DFT results

compound	space group	theory	formation energy [eV/atom]
Ca2P	Pnnm	r²SCAN	-1.01